First-principles data

## Ca2 Ni3 O8 in C2/m, No. 12, conduction-band electrons
r²SCAN+U+SOC results
remark: The undoped crystal's own electrons and holes change the coefficient by 10 μV/K or more up to 10¹⁹ per cm³ at 900 K, and the second set's often at heavier doping and lower temperature too. Those values hang on the gap, and on giving electrons and holes the same relaxation time. HSE06 gives these bands a gap of 2.47 eV
peak relaxation-time-normalized power factor at 300 K: 19 ×10¹⁰ W/(m K² s)
peak relaxation-time-normalized power factor at 600 K: 31 ×10¹⁰ W/(m K² s)
peak relaxation-time-normalized power factor at 900 K: 37 ×10¹⁰ W/(m K² s)

## Ba2 Ga1 O1 Sb1 in P2₁/m, No. 11, conduction-band electrons
r²SCAN+SOC results
remark: The undoped crystal's own electrons and holes change the coefficient by 10 μV/K or more up to 10¹⁸ per cm³ at 600 K and up to 10¹⁹ at 900 K, and the second set's often at heavier doping and lower temperature too. Those values hang on the gap, and on giving electrons and holes the same relaxation time. r2SCAN usually makes a gap too narrow. HSE06 gives these bands a gap of 0.51 eV
peak relaxation-time-normalized power factor at 600 K: 24 ×10¹⁰ W/(m K² s)
peak relaxation-time-normalized power factor at 900 K: 36 ×10¹⁰ W/(m K² s)

## Al4 La4 O15 Sr1 Ti1 in Cmmm, No. 65, conduction-band electrons
r²SCAN+SOC results
peak relaxation-time-normalized power factor at 300 K: 11 ×10¹⁰ W/(m K² s)
peak relaxation-time-normalized power factor at 600 K: 22 ×10¹⁰ W/(m K² s)
peak relaxation-time-normalized power factor at 900 K: 30 ×10¹⁰ W/(m K² s)

## Al3 As4 In1 in P4̄3m, No. 215, positive charge carriers (holes)
r²SCAN+SOC results
maximum PF/τ at 300 K with a Seebeck coefficient of at least 100 μV/K in magnitude: 9.8 ×10¹⁰ W/(m K² s)
maximum PF/τ at 600 K with a Seebeck coefficient of at least 100 μV/K in magnitude: 38 ×10¹⁰ W/(m K² s)

## BiGeF7 in P21, electrons
HSE06+SOC results
peak relaxation-time-normalized power factor at 300 K: 3.5 ×10¹⁰ W/(m K² s)
peak relaxation-time-normalized power factor at 600 K: 9.2 ×10¹⁰ W/(m K² s)
peak relaxation-time-normalized power factor at 900 K: 15 ×10¹⁰ W/(m K² s)

## As3 Ca1 in P1̄, No. 2, conduction-band electrons
r²SCAN+SOC results
remark: The undoped crystal's own electrons and holes change the coefficient by 10 μV/K or more up to 10¹⁹ per cm³ at 300 K, up to 10²⁰ at 600 K and up to 10²⁰ at 900 K, and the second set's often at heavier doping and lower temperature too. Those values, of which some even have their sign reversed, hang on the overlap, and on giving electrons and holes the same relaxation time. r2SCAN can close a real gap
peak relaxation-time-normalized power factor at 300 K: 6.6 ×10¹⁰ W/(m K² s)
peak relaxation-time-normalized power factor at 600 K: 23 ×10¹⁰ W/(m K² s)
peak relaxation-time-normalized power factor at 900 K: 45 ×10¹⁰ W/(m K² s)

## TeF4 in P212121, holes
r²SCAN+SOC results
peak relaxation-time-normalized power factor at 300 K: 13 ×10¹⁰ W/(m K² s)
peak relaxation-time-normalized power factor at 600 K: 28 ×10¹⁰ W/(m K² s)
peak relaxation-time-normalized power factor at 900 K: 37 ×10¹⁰ W/(m K² s)

## Al4 O15 Sr6 Y2 in C2, No. 5, positive charge carriers (holes)
HSE06+SOC results
remark: The holes are so heavy that they may hop rather than move in bands, which the calculation assumes
peak relaxation-time-normalized power factor at 300 K: 4.1 ×10¹⁰ W/(m K² s)
peak relaxation-time-normalized power factor at 600 K: 5.1 ×10¹⁰ W/(m K² s)
peak relaxation-time-normalized power factor at 900 K: 5.5 ×10¹⁰ W/(m K² s)

## Ag1 Al1 Hg2 Te4 in I4̄2m, No. 121, conduction-band electrons
r²SCAN+SOC results
remark: The undoped crystal's own electrons and holes change the coefficient by 10 μV/K or more up to 10¹⁸ per cm³ at 600 K and up to 10¹⁸ at 900 K, and the second set's often at heavier doping and lower temperature too. Those values hang on the gap, and on giving electrons and holes the same relaxation time. r2SCAN usually makes a gap too narrow. HSE06 gives these bands a gap of 0.74 eV
maximum PF/τ at 300 K with a Seebeck coefficient of at least 100 μV/K in magnitude: 0.80 ×10¹⁰ W/(m K² s)
maximum PF/τ at 600 K with a Seebeck coefficient of at least 100 μV/K in magnitude: 2.6 ×10¹⁰ W/(m K² s)

## La3 Mg2 O14 Sb3 in R3̄m, No. 166, positive charge carriers (holes)
r²SCAN+SOC results
peak relaxation-time-normalized power factor at 300 K: 15 ×10¹⁰ W/(m K² s)
peak relaxation-time-normalized power factor at 600 K: 22 ×10¹⁰ W/(m K² s)
peak relaxation-time-normalized power factor at 900 K: 22 ×10¹⁰ W/(m K² s)

## In1 Mg2 N4 V1 in Pmn2₁, No. 31, conduction-band electrons
HSE06+SOC results
peak relaxation-time-normalized power factor at 300 K: 17 ×10¹⁰ W/(m K² s)
peak relaxation-time-normalized power factor at 600 K: 34 ×10¹⁰ W/(m K² s)
peak relaxation-time-normalized power factor at 900 K: 42 ×10¹⁰ W/(m K² s)

## Al2 La6 S14 Si1 in P3, No. 143, positive charge carriers (holes)
r²SCAN+SOC results
peak relaxation-time-normalized power factor at 300 K: 5.1 ×10¹⁰ W/(m K² s)
peak relaxation-time-normalized power factor at 600 K: 11 ×10¹⁰ W/(m K² s)
peak relaxation-time-normalized power factor at 900 K: 15 ×10¹⁰ W/(m K² s)

## B3 Be1 Na1 O6 in Pna2₁, No. 33, conduction-band electrons
r²SCAN+SOC results
peak relaxation-time-normalized power factor at 300 K: 3.3 ×10¹⁰ W/(m K² s)
peak relaxation-time-normalized power factor at 600 K: 9.2 ×10¹⁰ W/(m K² s)
peak relaxation-time-normalized power factor at 900 K: 16 ×10¹⁰ W/(m K² s)

## Bi1 O3 Sc1 in R3c, No. 161, conduction-band electrons
HSE06+SOC results
peak relaxation-time-normalized power factor at 300 K: 9.7 ×10¹⁰ W/(m K² s)
peak relaxation-time-normalized power factor at 600 K: 24 ×10¹⁰ W/(m K² s)
peak relaxation-time-normalized power factor at 900 K: 35 ×10¹⁰ W/(m K² s)

## Cs₂Mg(H₂P₂O₇)₂·2H₂O in P1̄, No. 2, positive charge carriers (holes)
HSE06+SOC results
remark: The holes are so heavy that they may hop rather than move in bands, which the calculation assumes
peak relaxation-time-normalized power factor at 300 K: 1.6 ×10¹⁰ W/(m K² s)
peak relaxation-time-normalized power factor at 600 K: 1.5 ×10¹⁰ W/(m K² s)
peak relaxation-time-normalized power factor at 900 K: 1.6 ×10¹⁰ W/(m K² s)

## O5 Se2 in P2₁/c, No. 14, positive charge carriers (holes)
HSE06+SOC results
peak relaxation-time-normalized power factor at 300 K: 8.1 ×10¹⁰ W/(m K² s)
peak relaxation-time-normalized power factor at 600 K: 16 ×10¹⁰ W/(m K² s)
peak relaxation-time-normalized power factor at 900 K: 20 ×10¹⁰ W/(m K² s)